Ta<sub>2</sub>Pd<sub>3</sub>Se<sub>8</sub> (Pbam), Mo<sub>Ta</sub>, in the growth that favours it most by r²SCAN with HSE06 band edges (remark: further charges may be stable) -> energy of formation for net charge +1 with the electron chemical potential at the VBM -0.17 eV, energy of formation for net charge 0 with the electron chemical potential at the VBM 0.63 eV
ScIr<sub>4</sub>Zn<sub>8</sub> (I4/mmm) by r2SCAN meta-GGA -> formation energy from the elements -0.35 eV per atom